DFT results

PBEsol run on tetragonal CaTiO3 (space group I4/mcm) finished: unit cell volume = 221.8 Å³, number of formula units Z = 4
PET-OMat-S (machine-learned potential) run on NiSi₄Zr₄ (space group C2/m) finished: unit-cell volume = 302.9 Å³, number of formula units Z = 2
r2SCAN run on NiPtTe₁₀ (space group C2/m) finished: cell volume V = 708.3 Å³, number of atoms in the cell = 24
MS-PBEl run on HfTi3Ge2 (space group Fmm2) finished: conventional cell volume = 406.8 Å³, number of atoms in the cell = 24, volume per atom = 16.95 Å³
r2SCAN run on GeO₈Rb₃Tl₃ (space group R-3m) finished: cell volume (hexagonal axes, Z = 3) = 752.4 Å³, volume per atom = 16.72 Å³
r2SCAN run on CaLa₃ (space group P-6m2) finished: unit cell volume = 156.3 Å³, number of atoms in the cell = 4
RPBE run on stibiocolumbite (NbO₄Sb) finished: cell volume (24 atoms) = 358.3 Å³
MACE-MPA-0 (machine-learned potential) run on MoSTe (space group F-43m) finished: unit-cell volume = 1091 Å³, number of atoms in the cell = 48
PBE+U run on CrCs₃CuO₄ (space group Amm2) finished: unit-cell volume = 792.7 Å³, number of atoms in the cell = 36
SevenNet-l3i5 (machine-learned potential) run on Ti3O (space group P-31c) finished: volume of the conventional unit cell (Z = 4) = 218.8 Å³
r2SCAN+U run on CoSbO4 (space group F222) finished: cell volume V (Z = 4) = 289.9 Å³
SCAN+rVV10 run on As₂HfRu₂Zr (space group P-4m2) finished: unit cell volume = 109.5 Å³, number of formula units Z = 1